Within r2SCAN+D3(BJ), Ga₃BP₄ (No. 115) is found to have a unit cell volume of 141.4 Å³, a number of formula units Z of 1 and a volume per atom of 17.67 Å³. Within r2SCAN, Ru₇IrB₁₆ (No. 25) is found to have a unit cell volume of 216.5 Å³ and a number of formula units Z of 1.